Within DFT-LDA, SnPbSi2 (R3m) is found to have an electronic DOS in a window of about ±0.4 eV centered on the Fermi energy of 0.220 states/eV per atom.